First-principles data

| Formula | Symmetry | System | Method | Remark | Result |
|---|---|---|---|---|---|
| NaPuMoO4(SO4) | I-4 | - | DFT (r2SCAN) | - | theoretical smallest direct band-gap energy Eg,dir 0.51 eV; theoretical band gap in the presence of spin-orbit coupling 0.44 eV |
| tetragonal Zr₂OsPtSb₂ | P4̄m2 | - | DFT (PBEsol) | - | mean atomic volume 21.0 Å^3/atom |
| trigonal MgCdS₂ | P3m1 | under uniaxial strain of -1% in the [11̄00] direction | DFT (r2SCAN) | - | frequency of the lowest Γ-point optical mode (negative values denote imaginary frequencies) 63.38 1/cm |
| Mg2VNi3Sb3 | Cc | - | hybrid DFT (HSE06) | - | theoretical bandgap 0.58 eV |
| tetragonal Cr₃Th₄N₈(105) surface | I4/mmm | - | DFT (PBEsol) | - | surface energy 1.77 J/m² |
| monoclinic Zr₃Fe | C2/m | - | DFT (r2SCAN) | - | Δa/a0 in percent at a ΔV/V0 of 1% 0.35; per cent change in b-axis length for a unit-cell volume change of 1 per cent 0.36; Δc/c (%) per 1% ΔV/V 0.29 |
| Cu2ZnSiTe2S2 | C2 | S vacancy | r²SCAN with HSE06 band edges | - | unpaired-electron count n_unp at a net charge of 0 0.00; unpaired-electron count n_unp at a net charge of -1 1; unpaired-electron count n_unp at a net charge of -2 0.00 |
| Pt7Ge | Fm-3m | - | DFT (r2SCAN) | - | N(E) within ~0.2 eV of EF 1.053 states/eV per atom; shear modulus (VRH average) 47.74 GPa; E_VRH 134.7 GPa; elastic stiffness coefficient c11 310.3 GPa; elastic stiffness coefficient c12 222.1 GPa; elastic stiffness coefficient c44 50.35 GPa |
| tetragonal Sc₂MgAl | P4/mmm | - | DFT (r2SCAN) | - | Sc-site Vzz -0.43 ×10²¹ V/m²; quadrupole asymmetry parameter for scandium 0.10; Sc quadrupolar coupling constant CQ (absolute value) 2.28 MHz; highest ν_NQR(Sc) 0.488 MHz; Mg-site Vzz -0.60 ×10²¹ V/m²; quadrupole asymmetry parameter for magnesium 0.00 |
| tetragonal Ba₂Pt₄InBi₃ | P4̄m2 | - | r²SCAN+rVV10 | - | DOS at EF 0.57 per eV per atom |
| monoclinic CsTl₂CeCl₆ | P2₁/c | - | r²SCAN+U | - | avg. Bader charge (Cs) 0.89 e; avg. Bader charge (Tl) 0.76 e; avg. Bader charge (Ce) 2.10 e; avg. Bader charge (Cl) -0.75 e |
| CdSe(101̄0) [P6₃mc] with an AlN(101̄0) [P6₃mc] overlayer | - | - | r²SCAN+rVV10 | - | separation work 1.08 J/m²; shortest nearest-neighbor distance across the interface 2.22 angstrom; interface dipole Δ -0.675 eV |
| trigonal HgAs₂O₆ | P3̄1m | - | DFT (r2SCAN) | - | avg. Bader charge (Hg) 1.28 e; avg. Bader charge (As) 2.87 e; avg. Bader charge (O) -1.17 e |
| tetragonal Ta₉NbO₂₅ | I4̄ | - | DFT (r2SCAN) | - | maximum thickness-shear electromechanical coupling coefficient k² 0.1 %; highest transverse thin-film piezoelectric coefficient e31,f 0.16 C/m²; energy harvesting figure of merit in the optimum orientation 0.08 GPa |
| trigonal KBa₂Bi₃O₉ | P3̄m1 | - | DFT (r2SCAN) | - | density ρ 7.51 g/cc; energy relative to the most stable decomposition products -2 meV/atom; cohesive energy 4.26 eV/atom; density of states at the Fermi energy 0.09 per eV per atom |
| Ag2MgGeTe4 | I-42m | holes | HSE06+SOC | - | thermopower at 600 K for a doping level of 1e+18 cm⁻³ 530 uV/K; thermopower at 600 K for a doping level of 1e+19 cm⁻³ 344 uV/K; thermopower at 600 K for a doping level of 1e+20 cm⁻³ 178 uV/K; thermopower at 600 K for a doping level of 1e+21 cm⁻³ 74 uV/K |
| tetragonal tungstic oxide (WO₃) | P4̄2₁m | (001) plane strained biaxially by +1.5%, remaining dimensions unchanged | hybrid DFT (HSE06) | - | frequency of the lowest Γ-point optical mode (negative values denote imaginary frequencies) 70.85 1/cm |
| trigonal BaGeTeO₆ | P312 | H in an interstitial position | r²SCAN with HSE06 band edges | - | charge-state transition level (+/-) referenced to the VBM 4.05 eV; charge-state transition level (+/-) under the CBM 0.97 eV |
| Ta3Nb4 | I4/mmm | -2.4% biaxial strain in the (001) plane, other dimensions held | PET-OMAD-S (machine-learned potential) | - | frequency of the lowest Γ-point optical mode (negative values denote imaginary frequencies) 42.12 1/cm |
| α-cuprous aluminum chloride | - | H in an interstitial position | r²SCAN with HSE06 band edges | - | charge-state transition level (+/0) referenced to the VBM 1.20 eV; charge-state transition level (+/0) under the CBM 3.29 eV; charge-state transition level (0/-) referenced to the VBM 2.21 eV; charge-state transition level (0/-) under the CBM 2.28 eV |
| monoclinic KYb(BH₄)₄ | C2/c | - | DFT (r2SCAN) | - | K-site Vzz 0.95 ×10²¹ V/m²; quadrupole asymmetry parameter for potassium 0.15; K quadrupolar coupling constant CQ (absolute value) 1.39 MHz; highest ν_NQR(K) 0.696 MHz |
| monoclinic LiV₇O₁₆ | Pm | - | DFT (r2SCAN) | the magnetic order is undecided | net spin moment 0.17 μB/atom |
| LaNiZn | C2/m | - | DFT (r2SCAN) | - | Ni quadrupolar coupling constant CQ (absolute value) 35.9 MHz; highest ν_NQR(Ni) 18.3 MHz; Zn-site Vzz 5.56 ×10²¹ V/m²; quadrupole asymmetry parameter for zinc 0.77; Zn quadrupolar coupling constant CQ (absolute value) 16.4 MHz; highest ν_NQR(Zn) 4.51 MHz |
| AlF₃(112̄0) [R3̄c] with a VB₂(101̄1) [P6/mmm] overlayer | - | - | r²SCAN+rVV10 | this method failed a lab check: work of separation | separation work 0.488 J/m² |